Calculated properties

r2SCAN predicts that Na2Li(NH2)3 in P4_2/m has an electron Frohlich coupling of 3.89, an electron polaron binding of 179 meV, an electron polaron mass of 1.2 m_e, a hole Frohlich coupling of 15.2 and a mean longitudinal polar phonon of 44 meV. r2SCAN+rVV10 and r2SCAN gives RbAuSe in Cmcm an electron Frohlich coupling of 1.72, an electron polaron binding of 22 meV, an electron polaron mass of 0.51 m_e, a hole Frohlich coupling of 2.55, a hole polaron binding of 34 meV and a hole polaron mass of 1.4 m_e. r2SCAN+rVV10 and r2SCAN gives pharmacolite (CaHAsO4·2H2O) an electron Frohlich coupling of 2.59, an electron polaron binding of 169 meV, an electron polaron mass of 0.88 m_e, a hole Frohlich coupling of 13.0 and a mean longitudinal polar phonon of 63 meV. r2SCAN predicts that X2-Lu2SiO5 in C2/c has an electron Frohlich coupling of 2.14, an electron polaron binding of 140 meV, an electron polaron mass of 0.72 m_e and a mean longitudinal polar phonon of 64 meV. r2SCAN predicts that Bi4V2O11 in P-1 has an electron Frohlich coupling of 2.88, an electron polaron binding of 148 meV, an electron polaron mass of 2.0 m_e, a hole Frohlich coupling of 4.67, a hole polaron binding of 248 meV and a mean longitudinal polar phonon of 50 meV. r2SCAN predicts that Ba2WO3F4 in Cc has an electron Frohlich coupling of 9.27, a hole Frohlich coupling of 18.4 and a mean longitudinal polar phonon of 47 meV. r2SCAN gives CuAlSnS4 in Imma an electron Frohlich coupling of 0.717, an electron polaron binding of 29 meV, an electron polaron mass of 0.85 m_e and a mean longitudinal polar phonon of 40 meV. r2SCAN+rVV10 and r2SCAN predicts that AlSbSe3 in Cmc2_1 has an electron Frohlich coupling of 1.81, an electron polaron binding of 41 meV, an electron polaron mass of 1.5 m_e, a hole Frohlich coupling of 1.69, a hole polaron binding of 37 meV and a hole polaron mass of 1.3 m_e.